Q: What does r2SCAN with HSE06 band edges give for a Zn-on-Si antisite defect (Zn$_{Si}$) in chalcopyrite ZnSiP$_{2}$ (under the most favorable growth conditions for the defect)?
A: The defect formation energy E^f for a mid-gap Fermi level is 0.89 eV.